monoclinic Sc6Te3Se2S (space group C2/m) / r²SCAN / ρ × λ (worst axis) 386 ×10⁻¹⁶ Ω m²
tetragonal Cs4PaO5 (cesium protactinium oxide) (space group I4) / r2SCAN+rVV10 / ρ × λ (worst axis) 161 ×10⁻¹⁶ Ω m² / transport spin polarization Pt -100 %
WMo (space group P-1) / r²SCAN / ρ × λ (worst axis) 8.61 ×10⁻¹⁶ Ω m²
orthorhombic Ba-Au-Zn compound Ba4AuZn3 (space group Pmm2) / r²SCAN / ρ × λ (worst axis) 47.6 ×10⁻¹⁶ Ω m²